Calculated properties

Compound  Symmetry  System  Theory  Remark  Surface energy per unit area [J/m²]
bowieite (rhodium(III) sulfide)  -  (010) slab, d_slab = 11.9 Å  HISS  doubtful: it includes the strain energy of another functional's geometry  1.43
IrSb2  P21/c  (001) surface, 12.2 Å film  CHGNet 0.3.0 (machine-learned potential)  -  0.44
Sc-Ni-Al compound ScNi₂Al  Fm-3m, cubic  (111) slab, NM calculation  r2SCAN meta-GGA  -  1.86
V₅SiB₂  I4/mcm, tetragonal  (102) slab  r2SCAN meta-GGA  -  3.26